First-principles data

When Ta2Fe3Ge [P6_3/mmc] is calculated with r2SCAN+rVV10, the unit-cell volume is 161.9 Å³ and the number of formula units Z is 2.

When EuB2O4 [Pccn] is calculated with DFT-HSE06, the unit cell volume (56 atoms) is 645.1 Å³.

When Zn2Hg2SeTe3 [Cm] is calculated with PET-OMat-S (machine-learned potential), the cell volume is 506.9 Å³, the number of formula units Z is 2 and the volume per atom is 31.68 Å³.

When Nb3AsTe3 [P6_3/m] is calculated with DFT-r2SCAN, the unit cell volume (14 atoms) is 341.6 Å³.

We ran DFT-r2SCAN on Cu19Ge [P4/mmm] and found that its cell volume (20 atoms) is 232.4 Å³.

When Ti4RhCu3 [P4mm] is calculated with DFT-PBEsol, the volume of the conventional unit cell is 112.4 Å³ and the number of formula units Z is 1.

When GaP [R-3m] is calculated with PET-OMat-S+D3(BJ) (machine-learned potential), the volume of the conventional unit cell (hexagonal axes) is 243.9 Å³ and the number of formula units Z is 6.

When CaNi4C [P6/mmm] is calculated with DFT-r2SCAN, the cell volume is 144.1 Å³, the number of atoms in the cell is 12 and the volume per atom is 12.01 Å³.

When LaCu2 [P6/mmm] is calculated with revPBE+D3(BJ), the unit cell volume (3 atoms) is 58.97 Å³.

When YScAl2O6 [I-42m] is calculated with DFT-r2SCAN, the unit-cell volume is 193.7 Å³ and the number of formula units Z is 2.

When KNaCdO2 [C2/c] is calculated with DFT-r2SCAN, the conventional cell volume is 343.0 Å³ and the number of formula units Z is 4.

When FePd12In3 [P4/mmm] is calculated with DFT-r2SCAN, the unit-cell volume (16 atoms) is 249.4 Å³.

We ran vdW-DF-cx on YAg2 [I4/mmm] and found that its cell volume V (6 atoms) is 123.7 Å³ and its volume per atom is 20.62 Å³.

When CrPt3 [P6_3/mmc] is calculated with MACE-MPA-0 (machine-learned potential), the conventional cell volume (Z = 4) is 240.4 Å³ and the volume per atom is 15.03 Å³.

We ran DFT-PBE on Sb [Fm-3m] and found that its volume of the unit cell (4 atoms) is 109.8 Å³.

When HfSc2Ru3 [P4/mmm] is calculated with MS1, the unit cell volume (Z = 1) is 99.23 Å³.